1. KNaTeO3·3H2O [P31c], (10-10) facet, outermost layer 2 O, subsurface H: r²SCAN surface relaxation Δz of the outer O atoms (relative to the slab center, outward positive) 0.03 Å
2. AuIn5Te8 [C2]: r2SCAN+rVV10 mean energy of the filled tellurium 5s states measured from the valence band edge -11.32 eV, number of 5p electrons per tellurium atom in filled states 4.3, mean energy of the filled tellurium 5p states measured from the valence band edge -2.83 eV
3. As1 Ba1 Ge1 [P-6m2, hexagonal]: r2SCAN+rVV10 cell volume per atom 28.6 Å³/atom
4. BaSrCaFeO5 [Imm2], at 2 GPa: GGA-PBEsol softest optical mode frequency at q = 0 (negative if unstable) 87.21 cm^-1